Calculated properties

Calculations on ZnScCrS4 [Imma] with r²SCAN shifted to the HSE06 gap yield a refractive index at 589 nm (along a) of 2.95, a refractive index at 589 nm (along b) of 2.98 and a refractive index at 589 nm (along c) of 2.94.
With DFT-r2SCAN, we obtain for AgP₂O₆ [Cmcm] an isochoric specific heat at 298 K of 0.546 J/(g K).
Calculations on C₁₄H₁₃F₃O₅ [P-1] with r²SCAN+rVV10 yield an energy above hull of 265 meV/atom, a cohesive energy of 4.94 eV/atom and a density of 1.67 g/cm³.
With r²SCAN+SOC, we obtain for Mn2Ta2O7 [C2/m] an orbital moments (spins along b, Ta) of -0.002 μB and an orbital moments (spins along [201], Ta) of -0.005 μB.
With r²SCAN+SOC, we obtain for AgPtPd₆ [P4/mmm] an orbital moments (spins along c, Ag) of 0.005 μB and an orbital moments (spins along a, Ag) of 0.006 μB.
With r²SCAN+rVV10 with HSE06 band edges, we obtain for Sb on Te's site in Au3NbTe4 [P-43m] (in the growth that favours it most) a formation energy with Fermi level at valence band top (charge 0) of 1.13 eV and a formation energy with Fermi level at valence band top (charge -1) of 1.25 eV.
With DFT-r2SCAN, we obtain for Mg2SiO4 [Cmc21] an elastic constant (C44) of 146 GPa, an elastic constant (C55) of 69.4 GPa and an elastic constant (C66) of 44.6 GPa.
With DFT-HSE06, we obtain for ZnVF5 [P21/c] a calculated least direct gap of 3.61 eV.
With DFT-r2SCAN, we obtain for FeB-type TiB a percent change of axes for 1 percent of volume (a) of 0.33, a percent change of axes for 1 percent of volume (b) of 0.30 and a percent change of axes for 1 percent of volume (c) of 0.37.
With DFT-r2SCAN, we obtain for CuRh₄Ta₃ [Pmma] a formation energy of -0.46 eV/atom.
Calculations on CGe₁₁Si₂ [R3m] with DFT-r2SCAN yield a calculated band gap of 0.00 eV.
With r²SCAN+SOC, we obtain for holes in Y₂BaSi₂O₇F₂ [P-1] (remark: The holes are so heavy that they may hop rather than move in bands, which the calculation assumes) a Seebeck coefficient at 300 K (doping 1e+18 per cm³) of 702 μV/K, a Seebeck coefficient at 300 K (doping 1e+19 per cm³) of 504 μV/K, a Seebeck coefficient at 300 K (doping 1e+20 per cm³) of 305 μV/K and a Seebeck coefficient at 300 K (doping 1e+21 per cm³) of 107 μV/K.
With DFT-r2SCAN, we obtain for ScY₅As₆ [C2/m] a mean Bader basin volume (Y) of 15.4 Å³, a mean Bader basin volume (Sc) of 11.8 Å³ and a mean Bader basin volume (As) of 33.2 Å³.
With r²SCAN+rVV10, we obtain for Cu2Al2Te3Se [C2] a shear modulus of 28.0 GPa, a Young's modulus of 73.0 GPa, a Poisson ratio of 0.30, a density of 5.23 g/cm³, a hydrostatic bulk modulus of 62.1 GPa and a universal anisotropy index of 0.73.
With r²SCAN+SOC, we obtain for AlY₃C₃ [Pmma] (remark: The undoped crystal's own electrons and holes change the coefficient by 10 μV/K or more up to 10²¹ per cm³ at 300 K, up to 10²¹ at 600 K and up to 10²¹ at 900 K, and the second set's often at heavier doping and lower temperature too. Those values, of which some even have their sign reversed, hang on the overlap, and on giving electrons and holes the same relaxation time. r2SCAN can close a real gap. HSE06 gives these bands no gap) a undoped Seebeck coefficient (300 K) of 2 μV/K and a undoped Seebeck coefficient (900 K) of -2 μV/K.
Calculations on interstitial Cl in wurtzite GaN [P63mc] (in the growth that favours it most) with r²SCAN with HSE06 band edges (remark: further charges may be stable) yield a formation energy with Fermi level in mid gap of 7.72 eV.
Calculations on Pd₉CoFe₂ [P4/mmm] with DFT-r2SCAN yield a shear modulus of 66.6 GPa, a Young's modulus of 178 GPa, a Poisson ratio of 0.34, a density of 10.9 g/cm³, a hydrostatic bulk modulus of 184 GPa and a universal anisotropy index of 0.87.
With DFT-r2SCAN, we obtain for alpha-NbO2 [I41/a] (at 300 K) a frequency below which heat is carried (50%) of 82 cm-1 and a frequency below which heat is carried (90%) of 188 cm-1.
With DFT-HSE06, we obtain for Ta3W(PO4)6 [R3] a calculated band gap of 1.46 eV.
Calculations on Bi₂GaSc₆ [P-62m] with DFT-r2SCAN yield a states at the Fermi level per eV per atom of its element (Sc 3d) of 0.80, a states at the Fermi level per eV per atom of its element (Ga 4s) of 0.031, a states at the Fermi level per eV per atom of its element (Ga 4p) of 0.13, a states at the Fermi level per eV per atom of its element (Bi 6s) of 0.002 and a states at the Fermi level per eV per atom of its element (Bi 6p) of 0.053.
Calculations on AlGa₃P₂Sb₂ [R3m] (uniaxial [11-20] strain of +1.2%) with DFT-r2SCAN yield a volume of 24.7 Å³/atom.
With r²SCAN+SOC, we obtain for Ga₄V₂Ti [I4/mmm] a density of states within about 0.2 eV of the Fermi level of 0.374 states/eV per atom.
With HSE03, we obtain for Fe2Sb [P4/nmm] a magnetic moment of 1.97 μB/atom.
Calculations on Sn₂Ru₂YLa [Cm] with DFT-r2SCAN yield a bulk modulus of 78 GPa.